Calculated properties

CrMnCoGe (#216) was studied in r²SCAN, where its ΔE_hull equals 0.0 meV/atom, its cohesive energy per atom equals 4.02 eV atom⁻¹, its density of states at the Fermi energy equals 0.26 per eV per atom, its bare Sommerfeld coefficient equals 2.48 mJ/(mol K²) and its volumetric mass density equals 7.82 g cm⁻³. Within r²SCAN, Sc2InS4 (Fd-3m) is found to have a ΔE_hull of 59 meV/atom, a cohesive energy per atom of 4.89 eV atom⁻¹, a density of states at the Fermi energy of 0.43 per eV per atom, a bare Sommerfeld coefficient of 7.00 mJ/(mol K²) and a volumetric mass density of 3.49 g cm⁻³. Within r2SCAN+rVV10, AgSnTe3 (#12) is found to have a ΔE_hull of 93 meV/atom, a cohesive energy per atom of 2.90 eV atom⁻¹, a density of states at the Fermi energy of 0.16 per eV per atom, a bare Sommerfeld coefficient of 1.85 mJ/(mol K²), a volumetric mass density of 6.39 g cm⁻³ and a spin-orbit-corrected formation energy per atom of -0.072 eV atom⁻¹. Within r²SCAN, Sr8MgAu2 (#12) is found to have a ΔE_hull of 59 meV/atom, a cohesive energy per atom of 2.37 eV atom⁻¹, a density of states at the Fermi energy of 0.86 per eV per atom, a bare Sommerfeld coefficient of 22.3 mJ/(mol K²), a volumetric mass density of 4.09 g cm⁻³ and a spin-orbit-corrected formation energy per atom of -0.288 eV atom⁻¹. Ba3Cu2O6 (I4/mmm) was studied in r²SCAN, where its ΔE_hull equals 89 meV/atom, its cohesive energy per atom equals 4.70 eV atom⁻¹, its density of states at the Fermi energy equals 0.17 per eV per atom, its bare Sommerfeld coefficient equals 4.5 mJ/(mol K²) and its volumetric mass density equals 6.29 g cm⁻³. CoRhNbO6 (P42nm) was studied in r2SCAN+U, where its ΔE_hull equals 80 meV/atom, its density of states at the Fermi energy equals 0.07 per eV per atom, its bare Sommerfeld coefficient equals 1.44 mJ/(mol K²) and its volumetric mass density equals 6.29 g cm⁻³. Within r²SCAN, MoAs4 (#15) is found to have a ΔE_hull of 66 meV/atom, a cohesive energy per atom of 3.52 eV atom⁻¹, a density of states at the Fermi energy of 0.14 per eV per atom, a bare Sommerfeld coefficient of 1.65 mJ/(mol K²) and a volumetric mass density of 6.64 g cm⁻³. Eu2FeSbO6 (#12) was studied in r2SCAN+U, where its ΔE_hull equals 24 meV/atom, its density of states at the Fermi energy equals 0.97 per eV per atom, its bare Sommerfeld coefficient equals 22.8 mJ/(mol K²), its volumetric mass density equals 7.59 g cm⁻³ and its spin-orbit-corrected formation energy per atom equals -2.507 eV atom⁻¹.